Simulation summary

trigonal Ge1 Mg2 Rh3 in P-3m1 | DFT (r2SCAN) | colour CIELAB (L*): 76 | colour CIELAB (a*): 1 | colour CIELAB (b*): 0.00 | colour CIELAB (C*): 1
orthorhombic Ga2 Mg1 Si1 Sr1 in Imm2 | DFT (r2SCAN) | colour CIELAB (L*): 78 | colour CIELAB (a*): -1 | colour CIELAB (b*): -5 | colour CIELAB (C*): 5
Ag2BiTe3 in Cmcm | r2SCAN+rVV10 | colour CIELAB (L*): 80 | colour CIELAB (a*): 2 | colour CIELAB (b*): 0.00 | colour CIELAB (C*): 2
orthorhombic Al1 Au4 Ca1 in Cmcm | DFT (r2SCAN) | colour CIELAB (L*): 91 | colour CIELAB (a*): -1 | colour CIELAB (b*): 4 | colour CIELAB (C*): 5
monoclinic Al1 Au6 Zn2 in C2/m | DFT (r2SCAN) | colour CIELAB (L*): 86 | colour CIELAB (a*): 0.00 | colour CIELAB (b*): 5 | colour CIELAB (C*): 5
monoclinic Ni1 Pd1 Y3 in C2/m | DFT (r2SCAN) | colour CIELAB (L*): 80 | colour CIELAB (a*): -3 | colour CIELAB (b*): 5 | colour CIELAB (C*): 5
tetragonal Co1 Ga2 La1 Zn1 in P4/mmm | DFT (r2SCAN) | colour CIELAB (L*): 75 | colour CIELAB (a*): 2 | colour CIELAB (b*): -1 | colour CIELAB (C*): 2
tetragonal Ag3 Se4 Si1 in I-42m | r2SCAN+rVV10 | colour CIELAB (L*): 47 | colour CIELAB (a*): -3 | colour CIELAB (b*): -12 | colour CIELAB (C*): 13